According to r²SCAN+rVV10, AlSbTeZn in #9 has a static dielectric constant for point-charge screening of 11.5.